Calculations on Rh₂CuPb [Fm-3m] with r2SCAN yield a unit cell volume (16 atoms) of 245.3 Å³.
With r2SCAN, we obtain for MgNi2Be2 [I4/mmm] a unit cell volume of 114.7 Å³, a number of atoms in the cell of 10 and a volume per atom of 11.47 Å³.
With PBEsol, we obtain for IrNi₃Ge₂Si₂ [Pm] a unit cell volume of 105.0 Å³, a number of atoms in the cell of 8 and a volume per atom of 13.13 Å³.
With PBE0, we obtain for paralstonite barium calcium carbonate a unit cell volume (30 atoms) of 404.7 Å³.
With PBEsol, we obtain for Ba₃SrZr₂O₈ [Amm2] a unit cell volume (28 atoms) of 455.2 Å³.
Calculations on Cs3RbPb4Br12 [Im-3m] with PET-OMAD-S (machine-learned potential) yield a unit cell volume (40 atoms) of 1618 Å³.
Calculations on InC4O2F2 [P-1] with rev-vdW-DF2 yield a unit cell volume of 234.2 Å³ and a number of atoms in the cell of 18.
With r2SCAN, we obtain for GeP3 [Pmm2] a unit cell volume (Z = 1) of 68.76 Å³.
With LDA, we obtain for AuCuSn₂ [Pnnm] a unit cell volume of 159.7 Å³ and a number of formula units Z of 2.
Calculations on Fe₂CoZn₁₀ [Fmm2] with PBE yield a unit cell volume (104 atoms) of 1452 Å³.
With PBE+D3, we obtain for half-Heusler CaAuBi a unit cell volume of 325.6 Å³ and a number of atoms in the cell of 12.
Calculations on YBi₂SbS₆ [Cm] with vdW-DF-C09 yield a unit cell volume of 498.0 Å³ and a number of atoms in the cell of 20.
Calculations on ZrTi₃H₄ [Pmmm] with PBEsol yield a unit cell volume of 83.44 Å³ and a number of atoms in the cell of 8.
With r2SCAN, we obtain for NbV₂Si₆ [C222] a unit cell volume (Z = 2) of 238.3 Å³ and a volume per atom of 13.24 Å³.
Calculations on Mg2V3O8 [P63mc] with HSE06 (remark: doubtful: the cells may differ in a second way, such as a distortion that only some of them made, so their differences needn't come from the stated change) yield a unit cell volume (Z = 2) of 272.8 Å³.
Calculations on chalcopyrite NaPN2 [I-42d] with r2SCAN yield a unit cell volume of 172.5 Å³ and a number of formula units Z of 4.
Calculations on LiBaSb [P6₃/mmc] with PBEsol yield a unit cell volume (6 atoms) of 184.4 Å³.
With r2SCAN, we obtain for BaMg₆Zn₆ [Immm] a unit cell volume (Z = 2) of 512.2 Å³ and a volume per atom of 19.70 Å³.
With r2SCAN-L, we obtain for LaNbP₂ [R-3m] a unit cell volume (hexagonal axes, Z = 3) of 248.7 Å³.
With r2SCAN, we obtain for BaSrPd₂In₄ [Amm2] a unit cell volume of 415.8 Å³ and a number of formula units Z of 2.
With PBE, we obtain for Ba2CuF6 [Cmce] a unit cell volume of 576.0 Å³ and a number of atoms in the cell of 36.
Calculations on Ru₃Pd₃Al₅In [Cmm2] with r2SCAN yield a unit cell volume of 342.2 Å³ and a number of atoms in the cell of 24.
Calculations on MnFe₂Ni₉ [P4/mmm] with PET-OMat-S (machine-learned potential) yield a unit cell volume (12 atoms) of 133.3 Å³ and a volume per atom of 11.10 Å³.
With revTPSS, we obtain for Rh₂Ni₃ [I4/mmm] (remark: doubtful) a unit cell volume (10 atoms) of 118.4 Å³ and a volume per atom of 11.84 Å³.
Calculations on Al₂AsP [P2₁/m] with LDA yield a unit cell volume (8 atoms) of 174.4 Å³.
Calculations on Cu₂GaAl₂ [P3m1] with PET-OMat-S (machine-learned potential) yield a unit cell volume (Z = 1) of 75.18 Å³.
With r2SCAN+D4, we obtain for Hg₂BO₃ [P-1] a unit cell volume of 193.8 Å³ and a number of formula units Z of 2.
Calculations on Pt₂Ni₃ [I4/mmm] with EAM (force field) yield a unit cell volume (10 atoms) of 121.4 Å³.
With r2SCAN, we obtain for zinc telluride (ZnTe) [P6₃mc] a unit cell volume (20 atoms) of 571.9 Å³.
With r2SCAN, we obtain for CaRhAs [I4₁md] a unit cell volume (Z = 4) of 250.3 Å³.
With r2SCAN, we obtain for Sc5Pd6Ag [Immm] a unit cell volume (Z = 2) of 419.0 Å³ and a volume per atom of 17.46 Å³.
Calculations on MgRh2Si [P4/mmm] with optPBE-vdW yield a unit cell volume of 56.31 Å³ and a number of formula units Z of 1.